DFT results

Ca2MgSbN (P4/mmm)
functional: r2SCAN+SOC
remark: The undoped crystal's own electrons and holes change the coefficient by 10 μV/K or more up to 10¹⁹ per cm³ at 300 K, up to 10¹⁹ at 600 K and up to 10²⁰ at 900 K, and the second set's often at heavier doping and lower temperature too. Those values hang on the gap, and on giving electrons and holes the same relaxation time. r2SCAN usually makes a gap too narrow. HSE06 gives these bands a gap of 0.05 eV
ratio of a-axis electrical conductivity to relaxation time at room temperature without doping: 0.63 ×10¹⁸ per Ω m s
ratio of a-axis electrical conductivity to relaxation time at 600 K without doping: 1.9 ×10¹⁸ per Ω m s
ratio of a-axis electrical conductivity to relaxation time at 900 K without doping: 3.3 ×10¹⁸ per Ω m s
undoped electrical conductivity over relaxation time along the c axis at room temperature: 1.1 ×10¹⁸ per Ω m s
undoped electrical conductivity over relaxation time along the c axis at 600 K: 3.9 ×10¹⁸ per Ω m s
undoped electrical conductivity over relaxation time along the c axis at 900 K: 7.2 ×10¹⁸ per Ω m s

PbZrS3 (Pnma)
functional: r2SCAN+SOC
ratio of a-axis electrical conductivity to relaxation time at 900 K without doping: 0.00051 ×10¹⁸ per Ω m s
conductivity-to-relaxation-time ratio (undoped, b direction, 900 K): 0.0015 ×10¹⁸ per Ω m s
undoped electrical conductivity over relaxation time along the c axis at 900 K: 0.00011 ×10¹⁸ per Ω m s

beta-InSe (P63/mmc)
functional: HSE06+SOC
undoped electrical conductivity over relaxation time at 600 K: 3.3e-05 ×10¹⁸ per Ω m s
undoped electrical conductivity over relaxation time at 900 K: 0.0027 ×10¹⁸ per Ω m s

AgPtF5 (C2/c)
functional: r2SCAN+SOC
remark: The undoped crystal's own electrons and holes change the coefficient by 10 μV/K or more up to 10²⁰ per cm³ at 600 K and up to 10²¹ at 900 K, and the second set's often at heavier doping and lower temperature too. Those values, of which some even have their sign reversed, hang on the gap, and on giving electrons and holes the same relaxation time. r2SCAN usually makes a gap too narrow. HSE06 gives these bands a gap of 1.82 eV; The holes are so heavy that they may hop rather than move in bands, which the calculation assumes
relaxation-time-normalized conductivity at room temperature (undoped, third-highest principal value): 8e-05 ×10¹⁸ per Ω m s
relaxation-time-normalized conductivity at 600 K (undoped, third-highest principal value): 0.019 ×10¹⁸ per Ω m s
relaxation-time-normalized conductivity at 900 K (undoped, third-highest principal value): 0.11 ×10¹⁸ per Ω m s

BiAuSeS (R3m)
functional: HSE06+SOC
undoped electrical conductivity over relaxation time at 600 K: 0.011 ×10¹⁸ per Ω m s
undoped electrical conductivity over relaxation time at 900 K: 0.18 ×10¹⁸ per Ω m s

BiCuSCl2 (Cmcm)
functional: r2SCAN+SOC
remark: The undoped crystal's own electrons and holes change the coefficient by 10 μV/K or more up to 10¹⁹ per cm³ at 600 K and up to 10²⁰ at 900 K, and the second set's often at heavier doping and lower temperature too. Those values, of which some even have their sign reversed, hang on the gap, and on giving electrons and holes the same relaxation time. r2SCAN usually makes a gap too narrow. HSE06 gives these bands a gap of 1.26 eV
ratio of a-axis electrical conductivity to relaxation time at room temperature without doping: 0.0012 ×10¹⁸ per Ω m s
ratio of a-axis electrical conductivity to relaxation time at 600 K without doping: 0.28 ×10¹⁸ per Ω m s
ratio of a-axis electrical conductivity to relaxation time at 900 K without doping: 2.0 ×10¹⁸ per Ω m s
conductivity-to-relaxation-time ratio (undoped, b direction, 300 K): 0.00024 ×10¹⁸ per Ω m s
conductivity-to-relaxation-time ratio (undoped, b direction, 600 K): 0.045 ×10¹⁸ per Ω m s
conductivity-to-relaxation-time ratio (undoped, b direction, 900 K): 0.30 ×10¹⁸ per Ω m s

cubic BaPtAs
functional: HSE06+SOC
undoped electrical conductivity over relaxation time at room temperature: 40 ×10¹⁸ per Ω m s
undoped electrical conductivity over relaxation time at 600 K: 44 ×10¹⁸ per Ω m s
undoped electrical conductivity over relaxation time at 900 K: 49 ×10¹⁸ per Ω m s

rock salt SnTe
functional: HSE06+SOC
undoped electrical conductivity over relaxation time at room temperature: 0.42 ×10¹⁸ per Ω m s
undoped electrical conductivity over relaxation time at 600 K: 2.3 ×10¹⁸ per Ω m s
undoped electrical conductivity over relaxation time at 900 K: 6.2 ×10¹⁸ per Ω m s

AgSnAsTe3 (P21/m)
functional: HSE06+SOC
relaxation-time-normalized conductivity at room temperature (undoped, third-highest principal value): 7.3e-05 ×10¹⁸ per Ω m s
relaxation-time-normalized conductivity at 600 K (undoped, third-highest principal value): 0.037 ×10¹⁸ per Ω m s
relaxation-time-normalized conductivity at 900 K (undoped, third-highest principal value): 0.36 ×10¹⁸ per Ω m s

InAsS3 (Cmc21)
functional: r2SCAN+SOC
remark: The undoped crystal's own electrons and holes change the coefficient by 10 μV/K or more up to 10¹⁸ per cm³ at 900 K, and the second set's often at heavier doping and lower temperature too. Those values hang on the gap, and on giving electrons and holes the same relaxation time. r2SCAN usually makes a gap too narrow. HSE06 gives these bands a gap of 1.48 eV
undoped electrical conductivity over relaxation time at 600 K: 0.00018 ×10¹⁸ per Ω m s
undoped electrical conductivity over relaxation time at 900 K: 0.013 ×10¹⁸ per Ω m s

ordered Mg0.4Cd0.2Zn0.4Te (I-4m2)
functional: r2SCAN+SOC
undoped electrical conductivity over relaxation time at 900 K: 0.00011 ×10¹⁸ per Ω m s

NbSb2 (C2/m)
functional: r2SCAN+SOC
remark: The undoped crystal's own electrons and holes change the coefficient by 10 μV/K or more up to 10²⁰ per cm³ at 300 K, up to 10²¹ at 600 K and up to 10²¹ at 900 K, and the second set's often at heavier doping and lower temperature too. Those values, of which some even have their sign reversed, hang on the overlap, and on giving electrons and holes the same relaxation time. HSE06 gives these bands no gap
relaxation-time-normalized conductivity at room temperature (undoped, third-highest principal value): 20 ×10¹⁸ per Ω m s
relaxation-time-normalized conductivity at 600 K (undoped, third-highest principal value): 26 ×10¹⁸ per Ω m s
relaxation-time-normalized conductivity at 900 K (undoped, third-highest principal value): 33 ×10¹⁸ per Ω m s

KMo3S3 (P63/m)
functional: r2SCAN+SOC
remark: The undoped crystal's own electrons and holes change the coefficient by 10 μV/K or more up to 10²⁰ per cm³ at 300 K, up to 10²⁰ at 600 K and up to 10²⁰ at 900 K, and the second set's often at heavier doping and lower temperature too. Those values, of which some even have their sign reversed, hang on the overlap, and on giving electrons and holes the same relaxation time. r2SCAN can close a real gap. HSE06 gives these bands no gap
undoped electrical conductivity over relaxation time at room temperature: 63 ×10¹⁸ per Ω m s
undoped electrical conductivity over relaxation time at 600 K: 75 ×10¹⁸ per Ω m s
undoped electrical conductivity over relaxation time at 900 K: 77 ×10¹⁸ per Ω m s

keutschite (AgCu2AsS4)
functional: HSE06+SOC
ratio of a-axis electrical conductivity to relaxation time at 600 K without doping: 3e-05 ×10¹⁸ per Ω m s
ratio of a-axis electrical conductivity to relaxation time at 900 K without doping: 0.0037 ×10¹⁸ per Ω m s
undoped electrical conductivity over relaxation time along the c axis at 600 K: 3e-05 ×10¹⁸ per Ω m s
undoped electrical conductivity over relaxation time along the c axis at 900 K: 0.0031 ×10¹⁸ per Ω m s

ZrSe3 (Cmcm)
functional: r2SCAN+SOC
remark: The undoped crystal's own electrons and holes change the coefficient by 10 μV/K or more up to 10¹⁹ per cm³ at 600 K and up to 10²⁰ at 900 K, and the second set's often at heavier doping and lower temperature too. Those values, of which some even have their sign reversed, hang on the gap, and on giving electrons and holes the same relaxation time. r2SCAN usually makes a gap too narrow
undoped electrical conductivity over relaxation time at room temperature: 0.00020 ×10¹⁸ per Ω m s
undoped electrical conductivity over relaxation time at 600 K: 0.088 ×10¹⁸ per Ω m s
undoped electrical conductivity over relaxation time at 900 K: 0.85 ×10¹⁸ per Ω m s

ordered HfSe0.5S1.5 (P-3m1)
functional: r2SCAN+SOC
remark: The undoped crystal's own electrons and holes change the coefficient by 10 μV/K or more up to 10¹⁸ per cm³ at 900 K, and the second set's often at heavier doping and lower temperature too. Those values hang on the gap, and on giving electrons and holes the same relaxation time. r2SCAN usually makes a gap too narrow. HSE06 gives these bands a gap of 1.44 eV
ratio of a-axis electrical conductivity to relaxation time at 600 K without doping: 0.00041 ×10¹⁸ per Ω m s
ratio of a-axis electrical conductivity to relaxation time at 900 K without doping: 0.022 ×10¹⁸ per Ω m s
undoped electrical conductivity over relaxation time along the c axis at 600 K: 0.00036 ×10¹⁸ per Ω m s
undoped electrical conductivity over relaxation time along the c axis at 900 K: 0.016 ×10¹⁸ per Ω m s

WAl5 (P6322)
functional: HSE06+SOC
undoped electrical conductivity over relaxation time at room temperature: 370 ×10¹⁸ per Ω m s
undoped electrical conductivity over relaxation time at 600 K: 370 ×10¹⁸ per Ω m s
undoped electrical conductivity over relaxation time at 900 K: 370 ×10¹⁸ per Ω m s

NaInSe2 (R-3m)
functional: HSE06+SOC
ratio of a-axis electrical conductivity to relaxation time at 900 K without doping: 0.00033 ×10¹⁸ per Ω m s
undoped electrical conductivity over relaxation time along the c axis at 900 K: 0.00016 ×10¹⁸ per Ω m s

K2AgSb (Cmcm)
functional: r2SCAN+SOC
remark: The undoped crystal's own electrons and holes change the coefficient by 10 μV/K or more up to 10¹⁸ per cm³ at 900 K, and the second set's often at heavier doping and lower temperature too. Those values hang on the gap, and on giving electrons and holes the same relaxation time. r2SCAN usually makes a gap too narrow. HSE06 gives these bands a gap of 1.67 eV
undoped electrical conductivity over relaxation time at 900 K: 0.0017 ×10¹⁸ per Ω m s

ordered CdSn0.5Si0.5As2 (I-4)
functional: r2SCAN+SOC
remark: The undoped crystal's own electrons and holes change the coefficient by 10 μV/K or more up to 10¹⁸ per cm³ at 600 K and up to 10¹⁹ at 900 K, and the second set's often at heavier doping and lower temperature too. Those values hang on the gap, and on giving electrons and holes the same relaxation time. r2SCAN usually makes a gap too narrow. HSE06 gives these bands a gap of 0.89 eV
undoped electrical conductivity over relaxation time at room temperature: 3.3e-05 ×10¹⁸ per Ω m s
undoped electrical conductivity over relaxation time at 600 K: 0.019 ×10¹⁸ per Ω m s
undoped electrical conductivity over relaxation time at 900 K: 0.20 ×10¹⁸ per Ω m s

Ag2HgGeTeS3 (Cm)
functional: HSE06+SOC
undoped electrical conductivity over relaxation time at 600 K: 0.0024 ×10¹⁸ per Ω m s
undoped electrical conductivity over relaxation time at 900 K: 0.057 ×10¹⁸ per Ω m s

Na2Cu4S3 (C2/m)
functional: HSE06+SOC
largest principal value of the undoped σ/τ tensor at 600 K: 0.0037 ×10¹⁸ per Ω m s
largest principal value of the undoped σ/τ tensor at 900 K: 0.088 ×10¹⁸ per Ω m s
undoped electrical conductivity over relaxation time along the second principal axis at 600 K: 0.0022 ×10¹⁸ per Ω m s
undoped electrical conductivity over relaxation time along the second principal axis at 900 K: 0.050 ×10¹⁸ per Ω m s
relaxation-time-normalized conductivity at 600 K (undoped, third-highest principal value): 0.00094 ×10¹⁸ per Ω m s
relaxation-time-normalized conductivity at 900 K (undoped, third-highest principal value): 0.017 ×10¹⁸ per Ω m s

Ba2GaSbO (P21/m)
functional: r2SCAN+SOC
remark: The undoped crystal's own electrons and holes change the coefficient by 10 μV/K or more up to 10¹⁹ per cm³ at 600 K and up to 10²⁰ at 900 K, and the second set's often at heavier doping and lower temperature too. Those values, of which some even have their sign reversed, hang on the gap, and on giving electrons and holes the same relaxation time. r2SCAN usually makes a gap too narrow. HSE06 gives these bands a gap of 0.51 eV
undoped electrical conductivity over relaxation time at room temperature: 0.0022 ×10¹⁸ per Ω m s
undoped electrical conductivity over relaxation time at 600 K: 0.17 ×10¹⁸ per Ω m s
undoped electrical conductivity over relaxation time at 900 K: 0.92 ×10¹⁸ per Ω m s

SrAl2Si2 (P-3m1)
functional: HSE06+SOC
ratio of a-axis electrical conductivity to relaxation time at room temperature without doping: 11 ×10¹⁸ per Ω m s
ratio of a-axis electrical conductivity to relaxation time at 600 K without doping: 18 ×10¹⁸ per Ω m s
ratio of a-axis electrical conductivity to relaxation time at 900 K without doping: 26 ×10¹⁸ per Ω m s
undoped electrical conductivity over relaxation time along the c axis at room temperature: 3.2 ×10¹⁸ per Ω m s
undoped electrical conductivity over relaxation time along the c axis at 600 K: 5.4 ×10¹⁸ per Ω m s
undoped electrical conductivity over relaxation time along the c axis at 900 K: 8.5 ×10¹⁸ per Ω m s